Simulation summary

r2SCAN+U ΔSCF, scaled to measurement predicts that H8La3Na11O6 (Cmmm, #65) (site: La1) has an estimated E_abs (Ce³⁺, lowest 4f→5d) of 2.31 eV.
DFT (r2SCAN) predicts that AsPd6SnSr2 (R-3m, #166) has a small-sphere absorption in water over the 400–700 nm range of 22 μm²/μm³ and a small-sphere absorption in water over the 700–1350 nm range of 7.5 μm²/μm³.